Simulation summary

r²SCAN gives NdScSi (I4/mmm) a site moments without 4f moments (Nd) of 0.25 μB, a site moments without 4f moments (Sc) of 0.23 μB and a site moments without 4f moments (Si) of -0.05 μB.

r²SCAN gives SmGa (Cmcm) a site moments without 4f moments (Sm) of 0.10 μB.